Computed values

LiHo2Al (space group Fm-3m) by PET-OMat, quasi-harmonic to first order (on a structure that the potential relaxed and DFT didn't) -> mean linear thermal expansion at 300 K by a learned potential 11.6 10⁻⁶/K, mean linear thermal expansion from 300 to 1000 K by a learned potential 12.2 10⁻⁶/K, mean Grüneisen parameter at 300 K by a learned potential 1.01, thermal expansion along a at 300 K by a learned potential 11.6 10⁻⁶/K, thermal expansion along b at 300 K by a learned potential 11.6 10⁻⁶/K, thermal expansion along c at 300 K by a learned potential 11.6 10⁻⁶/K
CSi<sub>2</sub>TbW<sub>2</sub> (space group P4/mmm, tetragonal) by PET-OMat, quasi-harmonic to first order, on a structure that the potential relaxed and DFT didn't -> mean linear thermal expansion at 300 K by a learned potential 8.7 10⁻⁶/K, thermal expansion along a at 300 K by a learned potential 3.2 10⁻⁶/K, thermal expansion along b at 300 K by a learned potential 3.2 10⁻⁶/K, thermal expansion along c at 300 K by a learned potential 19.6 10⁻⁶/K
Pd3Hg2S2 (space group R-3m) by PET-OMAD, quasi-harmonic to first order (on a structure that the potential relaxed and DFT didn't) -> mean linear thermal expansion at 300 K by a learned potential 15.2 10⁻⁶/K, thermal expansion along a at 300 K by a learned potential 12.3 10⁻⁶/K, thermal expansion along b at 300 K by a learned potential 12.3 10⁻⁶/K, thermal expansion along c at 300 K by a learned potential 20.9 10⁻⁶/K
Cu<sub>4</sub>P<sub>2</sub>Sc (space group P4<sub>2</sub>/mnm, tetragonal) by a learned potential, quasi-harmonic to first order, on a structure that the potential relaxed and DFT didn't -> mean linear thermal expansion at 300 K by a learned potential 14.7 10⁻⁶/K, mean linear thermal expansion from 300 to 1000 K by a learned potential 15.6 10⁻⁶/K, mean Grüneisen parameter at 300 K by a learned potential 2.07, thermal pressure coefficient at 300 K by a learned potential 5.89 MPa/K, thermal expansion along a at 300 K by a learned potential 14.3 10⁻⁶/K, thermal expansion along b at 300 K by a learned potential 14.3 10⁻⁶/K